[r2SCAN] tetragonal Co₂CuPd₉ (space group P4/mmm): nearest neighbours (Co–Pd) = 2.69 Å, nearest neighbours (Pd–Cu) = 2.71 Å, nearest neighbours (Pd–Pd) = 2.71 Å
[r²SCAN+rVV10] beta-SeSn: nearest neighbours (Sn–Se) = 2.70 Å